r2SCAN+U run on tetragonal FrK2VO4 [I-42m, #121] finished: volume = 20.5 Å³/atom
PET-OMat-S (machine-learned potential) run on V3Cr3Ge2 [R32] finished: lowest optical phonon at the zone centre (negative if imaginary) = 147.6 cm⁻¹